## 2H-tungsten disulfide (space group P63/mmc, #194), Re-N pair (ReW–NS)
r2SCAN meta-GGA results
lowest energy found relative to the nearest pair (charge 0, 3.96 Å apart): 0.03 eV
lowest energy found relative to the nearest pair (charge 0, 4.6 Å apart): 0.26 eV
lowest energy found relative to the nearest pair (charge 0, 5.06 Å apart): 0.00 eV

## alpha-quartz GeO2 (space group P3121), Hf on Ge's site next to N on O's site
r2SCAN meta-GGA results
lowest energy found relative to the nearest pair (charge -1, 3.39 Å apart): -0.75 eV
lowest energy found relative to the nearest pair (charge -1, 3.42 Å apart): -1.19 eV
lowest energy found relative to the nearest pair (charge -1, 3.63 Å apart): -0.63 eV
lowest energy found relative to the nearest pair (charge -1, 4.08 Å apart): -0.57 eV

## α-Al2O3 (space group R-3c), Cl on O's site next to N on O's site
r2SCAN meta-GGA results
lowest energy found relative to the nearest pair (charge 0, 3.79 Å apart): 0.01 eV
lowest energy found relative to the nearest pair (charge 0, 3.96 Å apart): 0.20 eV
lowest energy found relative to the nearest pair (charge 0, 4.34 Å apart): 0.21 eV

## zinc blende gallium antimonide (space group F-43m, #216), Te-Si pair (TeSb–SiSb)
r2SCAN meta-GGA results
lowest energy found relative to the nearest pair (charge 0, 6.13 Å apart): 0.06 eV

## monoclinic gallium oxide, Zr-Ge pair (ZrGa–GeGa)
r2SCAN meta-GGA results
lowest energy found relative to the nearest pair (charge +2, 4.47 Å apart): -0.05 eV

## w-aluminum nitride, O-B pair (ON–BAl)
r2SCAN meta-GGA results
lowest energy found relative to the nearest pair (charge +1, 3.08 Å apart): 0.76 eV
lowest energy found relative to the nearest pair (charge +1, 3.64 Å apart): 0.82 eV
lowest energy found relative to the nearest pair (charge +1, 4.37 Å apart): 0.86 eV

## B4 zinc oxide, Si-Cl pair (SiZn–ClO)
r2SCAN meta-GGA results
lowest energy found relative to the nearest pair (charge +3, 3.23 Å apart): -0.45 eV
lowest energy found relative to the nearest pair (charge +3, 3.79 Å apart): -0.71 eV
lowest energy found relative to the nearest pair (charge +3, 4.57 Å apart): -0.84 eV

## wurtzite GaN (space group P63mc), Cd on Ga's site next to Li on Ga's site
r2SCAN meta-GGA results
lowest energy found relative to the nearest pair (charge -3, 4.5 Å apart): -0.38 eV

## c-indium oxide, vacancy-Zn pair (VO–ZnIn)
r2SCAN meta-GGA results
lowest energy found relative to the nearest pair (charge +1, 4.78 Å apart): 0.72 eV
lowest energy found relative to the nearest pair (charge +1, 4.98 Å apart): 0.49 eV